{"compound": "ZrHSe", "space_group": "Cm, #8", "method": "r2SCAN+rVV10", "intraband plasma frequency for a-axis polarisation [eV]": 0.58, "Drude plasma frequency for E ∥ b [eV]": 1.12, "unscreened plasma frequency along c [eV]": 0.84, "largest principal plasma frequency [eV]": 1.12}